{"formula": "zinc-blende SiGe", "sg": "F-43m", "case": "B on Ge's site next to interstitial O, an ordered alloy", "xc": "HSE06", "net spin moment at charge -1 [μ_B]": 0}
{"formula": "HZO", "sg": "No. 7", "case": "tantalum–aluminum complex (Ta_Hf–Al_Hf), atomically ordered alloy", "xc": "HSE06", "remark": "some electrons of Al_Hf–Ta_Hf(-4) may be the host's own; Al_Hf–Ta_Hf(-4) may not be converged", "net spin moment at charge -4 [μ_B]": 0}
{"formula": "baddeleyite-type hafnium oxide", "case": "titanium–silicon complex (Ti_Hf–Si_Hf)", "xc": "HSE06", "net spin moment at charge +1 [μ_B]": 1, "net spin moment at charge 0 [μ_B]": 0, "net spin moment at charge -1 [μ_B]": 1}
{"formula": "wurtzite GaN", "sg": "P63mc", "case": "Be on Ga's site next to a vacancy of Ga", "xc": "HSE06", "remark": "Be_Ga–v_Ga(+1) can rearrange into a lower defect; the host may rearrange around Be_Ga–v_Ga(+1); Be_Ga–v_Ga can rearrange into a lower defect", "net spin moment at charge +1 [μ_B]": 1}